{"formula": "Ta2VNb3C6", "sg": "C2/m", "xc": "PET-OMAD-S (machine-learned potential)", "unit cell volume [Å³]": 256.3, "number of atoms in the cell": 24}
{"formula": "Ca2TlGe2", "sg": "P4/mbm", "xc": "DFT-r2SCAN", "unit cell volume [Å³]": 253.4, "number of atoms in the cell": 10}
{"formula": "AlTeF", "sg": "P-1", "xc": "rev-vdW-DF2", "unit cell volume (Z = 2) [Å³]": 136.8, "volume per atom [Å³]": 22.79}
{"formula": "AuGaSe2", "sg": "P3m1", "xc": "DFT-PBE", "unit-cell volume [Å³]": 106.8, "number of atoms in the cell": 4}
{"formula": "InGaTe3", "sg": "P21/m", "xc": "r2SCAN+rVV10", "unit cell volume [Å³]": 340.7, "number of atoms in the cell": 10}
{"formula": "Rb12BaSn5I12", "sg": "P3m1", "xc": "DFT-r2SCAN", "volume of the conventional unit cell [Å³]": 1414, "number of atoms in the cell": 30}
{"formula": "KCaI2Br", "sg": "P1", "xc": "DFT-HSE06", "unit-cell volume (Z = 2) [Å³]": 431.3, "volume per atom [Å³]": 43.13}
{"formula": "Mg6CoNi2", "sg": "P2", "xc": "MACE-MPA-0 (machine-learned potential)", "unit cell volume (18 atoms) [Å³]": 311.6}
{"formula": "W3Rh3Pt2", "sg": "Pmmm", "xc": "DFT-r2SCAN", "conventional cell volume (8 atoms) [Å³]": 117.7}
{"formula": "V2WO8", "sg": "Cm", "xc": "DFT-r2SCAN", "unit cell volume [Å³]": 285.6, "number of formula units Z": 2, "volume per atom [Å³]": 12.98}
{"formula": "Mn3Al2Ge3O12", "sg": "Ia-3d", "xc": "r2SCAN+U", "volume of the unit cell (Z = 8) [Å³]": 1685}
{"formula": "V5CoSi2", "sg": "P-4m2", "xc": "DFT-r2SCAN", "cell volume V (8 atoms) [Å³]": 98.16}
{"formula": "Ir2Pt", "sg": "Immm", "xc": "SG4", "unit-cell volume [Å³]": 86.04, "number of atoms in the cell": 6}
{"formula": "Ce2Co3P2N2", "sg": "Cmcm", "xc": "r2SCAN+rVV10", "conventional cell volume [Å³]": 528.1, "number of formula units Z": 4}
{"formula": "HfVAs", "sg": "Pnma", "xc": "DFT-r2SCAN", "volume of the unit cell (12 atoms) [Å³]": 193.8}
{"formula": "AuAsO4", "sg": "C2/c", "xc": "PET-OMAD-S (machine-learned potential)", "remark": "doubtful: it relaxed to a cell whose proportions differ from the given one's by over 8%", "unit cell volume [Å³]": 383.0, "number of formula units Z": 4}
{"formula": "ordered Mg0.75Zn0.25Se", "sg": "Pm-3m", "xc": "optB88-vdW", "volume of the unit cell [Å³]": 167.3, "number of atoms in the cell": 8}
{"formula": "Cs2Pd2CoS4", "sg": "Fmmm", "xc": "MACE-MPA-0 (machine-learned potential)", "unit-cell volume [Å³]": 994.3, "number of formula units Z": 4}
{"formula": "PbSnO3", "sg": "R-3", "xc": "DFT-PBEsol", "unit cell volume (hexagonal axes) [Å³]": 500.0, "number of formula units Z": 6}
{"formula": "In2GaAl2Sb5", "sg": "Imm2", "xc": "DFT (LDA)", "unit cell volume [Å³]": 610.1, "number of formula units Z": 2, "volume per atom [Å³]": 30.50}
{"formula": "Pd2Pt5Zn", "sg": "I4/mmm", "xc": "DFT-r2SCAN", "cell volume (16 atoms) [Å³]": 238.6, "volume per atom [Å³]": 14.91}
{"formula": "CuFeTeSe", "sg": "I212121", "xc": "DFT-r2SCAN", "cell volume (16 atoms) [Å³]": 377.0}
{"formula": "Zr3TaSe7Te", "sg": "Cm", "xc": "r2SCAN+D3(BJ)", "unit cell volume [Å³]": 608.0, "number of atoms in the cell": 24, "volume per atom [Å³]": 25.33}
{"formula": "Li2ZrF6", "sg": "P-31m", "xc": "DFT-HSE06", "unit-cell volume [Å³]": 100.5, "number of formula units Z": 1}